We ran HSE06 hybrid DFT on C32H24N2O14Rh2 [P-1] and found that its calculated min. direct gap is 2.09 eV.